DFT results

* tetragonal silver tantalate(101), outermost layer O, subsurface AgTaO: r2SCAN out-of-plane displacement of outer oxygen atoms (positive away from the slab centre) 0.70 angstrom
* Hf6MnGe2 [P-62m]: r2SCAN Fermi-level DOS projected onto Hf 5d orbitals (per eV per Hf atom) 0.63, Fermi-level DOS projected onto Mn 3d orbitals (per eV per Mn atom) 0.41, Fermi-level DOS projected onto Ge 4s orbitals (per eV per Ge atom) 0.004, Fermi-level DOS projected onto Ge 4p orbitals (per eV per Ge atom) 0.077
* Zr₅Ga₂Si₂ [Cmce]: r2SCAN unscreened free-electron (Drude) plasma energy 2.59 eV, lowest principal unscreened plasma frequency 1.61 eV, first (lowest) plasmon energy 16.80 eV, solar absorptivity of the opaque material 47 %, fraction of daylight transmitted by a 10-nm-thick film 24 %, hyperbolic spectral bandwidth Δ(ħω) 0.00 eV
* CaAu2Ga4 [Pnma]: r2SCAN density of states at the Fermi energy 0.30 per eV per atom
* YbCr₂Al₂₀ [Fd-3m]: r2SCAN unscreened free-electron (Drude) plasma energy 2.86 eV, first (lowest) plasmon energy 16.63 eV, LSPR quality factor −ε′/ε″ (λ = 633 nm) 0.41, solar absorptivity of the opaque material 28 %, fraction of daylight transmitted by a 10-nm-thick film 13 %, ⟨ε2^inter⟩ (800–2500 nm) 88
* Ba₄InP₄(001) [P4₂/nmc], outermost layer 2 Ba, subsurface 2 P: r2SCAN+rVV10 E_vac − EF 3.72 eV
* Ca₂LaAu₂ [P4/mbm]: r2SCAN density of states at the Fermi energy 0.71 per eV per atom
* Ag₂MnSbSe₄ [Pmn2₁]: r2SCAN+rVV10 net magnetic moment μ 0.51 μB/atom
* zinc telluride (ZnTe), diffusion of interstitial Ta, q = +2, unpaired electrons: 3: RPA+ on HSE06's orbitals (remark: The search reached its limit of time before it had tried every likely hop, so a lower path is likelier than usual; If the spin changes on the way, to 1 unpaired electrons, the barrier in r2SCAN could be as low as 1.74 eV; this method missed its lab check) 3D migration barrier 2.03 eV
* CaLa₂Bi₂ [Pnma]: r2SCAN volume 36.5 Å³/atom
* half-Heusler TbPtSb: r2SCAN (remark: 4f levels left out) calculated Eg 0.47 eV
* CsCl-type LuIr: PBE+D3 m_spin(Ir) 0.00 μB
* CdSe(100) (F-43m)/Rh₂S₃(100) (Pbcn): r2SCAN+rVV10 interfacial work of separation 1.06 J/m^2, minimum atom–atom distance between film and substrate 2.59 angstrom, interfacial dipole -0.56 eV
* Hf₂MnFe₃(01-12) [R-3m], outermost layer half a plane of Hf, subsurface MnFe: r2SCAN E_vac − EF 3.79 eV
* AlF3 [Cmcm], Ge on Al's site, site 8d at 0.25 0.25 0: r2SCAN with HSE06 band edges number of unpaired spins in charge state +1 0.00, number of unpaired spins in charge state 0 1, number of unpaired spins in charge state -1 0.00
* titanium mononitride (TiN) [Pm-3m]: r2SCAN+SOC near-Fermi-level density of states (DOS, window half-width ≈ 0.2 eV) 0.513 states/eV per atom, max. atomic spin moment ms 0.307 μB, highest atom-resolved orbital moment mL in absolute value 0.001 μB
* K₄ZnAs₂ [R-3m], Zn self-interstitial, in the growth regime where the defect forms most readily: r2SCAN+rVV10 with HSE06 band edges (remark: further charges may be stable) defect formation enthalpy with the Fermi energy at midgap 1.15 eV
* Ag₃CuZnBeSi₂Se₇S [P1]: r2SCANh calculated Eg^dir 2.28 eV, volumetric mass density 5.20 g cm⁻³, energy relative to the most stable decomposition products 34 meV/atom
* rutile titania: WC reciprocal of the direction-averaged inverse hole effective mass 2.541 m0; vs experiment: TiO2 (anatase, I41/amd): hole mass = 0.8 m_e (298 K)
* SrNi2Ir [R-3m]: r2SCAN 11 component of the elastic stiffness tensor in Voigt notation 265 GPa, 12 component of the elastic stiffness tensor in Voigt notation 112 GPa, 13 component of the elastic stiffness tensor in Voigt notation 14.4 GPa, 33 component of the elastic stiffness tensor in Voigt notation 134 GPa, 44 component of the elastic stiffness tensor in Voigt notation 11.2 GPa, 14 component of the elastic stiffness tensor in Voigt notation 4.7 GPa
* MoFe2ScN [P4/mmm], on the lattice of MoFe2GaN: r2SCAN+rVV10 net magnetic moment μ 0.82 μB/atom
* BaLu₂Se₄ [Pnma]: HSE06 calculated Eg 2.08 eV
* ordered CuAlSe₀.₅S₁.₅ [C2], H in an interstitial position, in the growth regime where the defect forms most readily: r2SCAN with HSE06 band edges (remark: further charges may be stable) formation energy in the +1 charge state with the Fermi level at the valence band maximum 0.86 eV, formation energy in the 0 charge state with the Fermi level at the valence band maximum 2.09 eV, formation energy in the -1 charge state with the Fermi level at the valence band maximum 3.22 eV
* CaIr3 [Pc]: r2SCAN net magnetic moment μ 0.00 μB/atom
* BaGe₂P₂ [P4₂mc], Se-on-P substitution: r2SCAN with HSE06 band edges (+1/0) thermodynamic transition level above the valence band edge 1.24 eV, donor ionization energy (+1/0) 0.01 eV
* Zr₄Al₃ [P6/mmm], neutral Zr vacancy defect, in the zirconium-rich limit, 2e position at fractional coordinates 0, 0, 0.24: r2SCAN energy of formation 2.61 eV
* 2H-tungsten diselenide, Cl in an interstitial position, in the growth regime where the defect forms most readily: r2SCAN+rVV10 with HSE06 band edges formation energy in the +1 charge state with the Fermi level at the valence band maximum 3.54 eV, formation energy in the -1 charge state with the Fermi level at the valence band maximum 3.94 eV
* rhombohedral BaTiO3 [R3m], La on Ba's site: HSE06 (remark: further charges may be stable) ZPL energy for hole capture by the 0 charge state 3.60 eV, E_rel (h⁺ capture at q = 0) 0.98 eV, average phonon energy for hole capture in charge state 0 74 meV, lower bound on the electron–phonon coupling strength (Huang–Rhys S) for hole capture at defect charge 0 13.3, classical barrier ΔEb for non-radiative hole capture in the 0 charge state 1.75 eV, PL peak position for radiative hole capture by the 0 charge state 2.62 eV
* Mg₂NiO₃(10-1) [C2/m], outermost layer Mg₂NiO₃, subsurface Mg₂NiO₃: r2SCAN+U specific surface energy 1.11 J/m^2
* TaAlW₆ [P4/mmm]: r2SCAN volumetric mass density 17.01 g cm⁻³, nearest-neighbor distance averaged over all atoms 2.746 angstrom, unit-cell parameter a 4.485 angstrom, length of lattice vector c 6.363 angstrom, average distance from the Al site to its 8 nearest neighbors 2.756 angstrom
* LaAgIn3 [I4mm]: HSE06 formation energy from the elements -0.46 eV/atom
* Cs₂Ag₂HfS₄ [C222]: r2SCAN+rVV10 u_rms(Cs) along a at 298 K 0.170 angstrom, √⟨u_b²⟩ of Cs at 298 K 0.160 angstrom, rms vibrational amplitude of cesium in the c direction at 298 K 0.147 angstrom, u_rms(Ag) along a at 298 K 0.153 angstrom, √⟨u_b²⟩ of Ag at 298 K 0.166 angstrom, rms vibrational amplitude of silver in the c direction at 298 K 0.150 angstrom